Simulation summary

ScCu₂As₂ (space group No. 164); DFT-r2SCAN; elastic constant C11: 163 GPa; elastic constant C12: 66.0 GPa; elastic constant C13: 82.9 GPa; elastic constant C33: 134 GPa; elastic constant C44: 25.3 GPa; elastic constant C14: 9.7 GPa
SmVSb3 (space group Pbcm); DFT-r2SCAN; modulus of rigidity: 43 GPa; Young modulus: 107 GPa
SrPtP (space group P-6m2); AM05; heat of formation: -1.1 eV per atom
C₂₂H₁₆CoN₁₄S₂ (space group No. 2); r2SCAN+rVV10; mean Co Bader volume: 9.2 Å³; mean C Bader volume: 9.5 Å³; mean N Bader volume: 13.7 Å³; mean H Bader volume: 5.5 Å³; mean S Bader volume: 31.1 Å³